Calculated properties

Tb6ThSe8 (Cmcm, #63) | DFT-r2SCAN | cell volume V (60 atoms) 1504 Å³
TaPt2 (Immm, #71) | PET-OMAD-S (machine-learned potential) | cell volume V (6 atoms) 93.49 Å³
NaSbBr6 (R-3) | DFT-r2SCAN | cell volume V (hexagonal axes) 775.2 Å³ | number of formula units Z 3
Sn2AsI (R-3m) | vdW-DF-cx | cell volume V (hexagonal axes) 359.6 Å³ | number of formula units Z 3
molybdenum monoarsenide (P6_3/mmc, #194) | PET-MAD-S 1.6 (machine-learned potential) | cell volume V 129.8 Å³ | number of formula units Z 4 | volume per atom 16.23 Å³
LaTeI (P4/nmm, #129) | PET-OMAD-S (machine-learned potential) | cell volume V 204.3 Å³ | number of formula units Z 2
ScCuO2 (P-42_1m, #113) | MACE-MPA-0 (machine-learned potential) | cell volume V 90.37 Å³ | number of formula units Z 2
Ti4CdSiC2 (P-6m2, #187) | PET-OMat-S (machine-learned potential) | cell volume V 112.5 Å³ | number of atoms in the cell 8
InNpBr4 (C2/c, #15) | r²SCAN+U | cell volume V 910.6 Å³ | number of formula units Z 4 | volume per atom 37.94 Å³
Ta2N (I41/amd) | PET-OMAD-S (machine-learned potential) | cell volume V (Z = 4) 157.1 Å³
CaCuPu2O8 (Cmmm, #65) | DFT-r2SCAN | cell volume V (24 atoms) 315.1 Å³
TlCuHfSe3 (Cmcm) | r²SCAN+rVV10 | cell volume V 557.3 Å³ | number of atoms in the cell 24